First-principles data

B2Cr2Fe5Si (P4/mbm)
functional: r2SCAN
bulk modulus: 186 GPa

MnSb5Ti10 (I422)
functional: r2SCAN
bulk modulus: 119 GPa

olivine-type Mn2S4Si (Pnma)
functional: r2SCAN
bulk modulus: 61 GPa

Bi2Li2Na2Sr (R-3m)
functional: r2SCAN+rVV10
bulk modulus: 27 GPa

Ba2O5Tl2 (Ima2)
functional: MACE-MPA-0 (machine-learned potential)
bulk modulus: 72 GPa

GaIn3P2Sb2 (C2)
functional: PBEsol
bulk modulus: 56 GPa

Ni2ScZr2 (P4/mbm)
functional: PBEsol
bulk modulus: 125 GPa

Ge3Nb4Ti (I4/mcm)
functional: r2SCAN
bulk modulus: 183 GPa

F6In2MgV (Fm-3m)
functional: r2SCAN+U
bulk modulus: 79 GPa

Pt2ScZn (P4/mmm)
functional: r2SCAN
bulk modulus: 169 GPa

Al4As3In2N3 (P3m1)
functional: MACE-MPA-0 (machine-learned potential)
bulk modulus: 89 GPa

thallium antimony ditelluride (R-3m)
functional: r2SCAN
bulk modulus: 33 GPa

BiO3Y (Pnma)
functional: r2SCAN
bulk modulus: 123 GPa

Cu5O2(AsO4)2 (P-1)
functional: r2SCAN
bulk modulus: 93 GPa

Hf2N2Te (Immm)
functional: MACE-MPA-0+D3(BJ) (machine-learned potential)
bulk modulus: 118 GPa

wurtzite-derived beryllium silicon nitride
functional: r2SCAN
bulk modulus: 235 GPa